- SrMg₂As₂ (P-3m1, no. 164): r2SCAN+rVV10 volume per atom 24.8 Å3/atom
- HfZrRu₂Sb₂ (P-4m2, no. 115): HSEsol volume per atom 20.1 Å3/atom
- WRu (Cmmm, no. 65): DFT-LDA volume per atom 14.3 Å3/atom
- Cu3In (I4/mmm): GGA-PBEsol volume per atom 13.6 Å3/atom
- ZrNiAl (P63/mmc): PET-OMat-S (machine-learned potential) volume per atom 15.9 Å3/atom
- KBiSn₂O₆ (R3, no. 146): optB88-vdW volume per atom 14.3 Å3/atom
- bismuth disulfide (C2/c, no. 15): HSE06 hybrid DFT volume per atom 25.1 Å3/atom
- MgYZn2In (I-4m2): OFR2 volume per atom 20.3 Å3/atom